Compound, Space group, Method, Bader partial charge averaged over Fr sites [e], Mean net atomic charge of curium from Bader analysis [e], Bader partial charge averaged over S sites [e], Bader partial charge averaged over O sites [e]
FrCm(SO₄)₂, P3̄, r²SCAN, 0.95, 2.32, 4.10, -1.43